triclinic magnesium niobium vanadium oxide (MgNb4VO12) (No. 1)
functional: r2SCAN+U
m*_DOS (electrons): 3.7 m0
conduction-band effective DOS at 300 K: 1.8e+20 cm⁻³
energy separation to the next conduction band of the same spin: 0.04 eV
hole effective mass: 35 m0
hole DOS effective mass: 18 m0
effective valence band density of states (300 K): 1.9e+21 cm⁻³

orthorhombic calcium cobalt boride (Ca2Co5B4) (No. 69)
functional: DFT-r2SCAN
remark: metallic, and in good metals electrons carry most of the heat
ratio of bulk modulus to shear modulus: 1.66
longitudinal speed of sound: 7.35 km s⁻¹
transverse wave speed cT: 4.25 km s⁻¹
Debye sound velocity vD: 4.72 km s⁻¹
ΘD: 628 K
κL,min: 1.8 W m⁻¹ K⁻¹

rhombohedral tin telluride (Sn3Te4) (No. 166)
functional: DFT-HSE06
volumetric mass density: 6.36 g/cm³
energy above the convex hull of competing phases: 19 meV/atom

monoclinic Cs2PuBr5Cl (No. 8)
functional: r2SCAN+U
calculated min. direct gap: 1.42 eV
calculated band gap with SOC: 1.39 eV

CeCuSn (P63/mmc)
functional: DFT-r2SCAN
density of electronic states at εF: 0.15 per eV per atom

tetragonal Pd5AuCu2 intermetallic (No. 139), Cu-site Cd, 25% Cd
functional: DFT-PBEsol
N(E) within ~0.4 eV of EF: 0.836 states/eV per atom

tetragonal ZrMnFe intermetallic (No. 115)
functional: PBEsol+DMFT at 600 K with a fixed double counting
minimum of the magnetic-ion character at the VBM and at the CBM (DMFT, 0 if gapless or if the gap is set by a wide band): 0.00 %

orthorhombic Mg5HfIn6 intermetallic (No. 71)
functional: DFT-r2SCAN
imaginary part of the interband dielectric function at 0.5 eV: 95
imaginary part of the interband dielectric function at 0.75 eV: 72
imaginary part of the interband dielectric function at 1 eV: 59
imaginary part of the interband dielectric function at 1.25 eV: 44
imaginary part of the interband dielectric function at 1.5 eV: 37
imaginary part of the interband dielectric function at 2 eV: 27

rhombohedral CrTa3(PO4)6 (No. 146)
functional: r2SCAN+U
magnetic moment at the Cr site: 2.43 Bohr magnetons

tetragonal LaRhGa2Al4 intermetallic (No. 123)
functional: DFT-r2SCAN
stiffness coefficient c11: 187 GPa
stiffness coefficient c12: 48.0 GPa
stiffness coefficient c13: 61.3 GPa
stiffness coefficient c33: 173 GPa
stiffness coefficient c44: 66.6 GPa
stiffness coefficient c66: 58.3 GPa

LaPd2SbP (Cmme), Cu substituting for Pd (5-fold site), 1 in 12
functional: DFT-HSE06
ΔE_sub: 1.15 eV

tetragonal radium magnesium ruthenium hydride (RaMg2RuH8) (No. 131)
functional: DFT-r2SCAN
mh* (ab plane): 7.3 m0
c-axis hole mass mh,c: 3.2 m0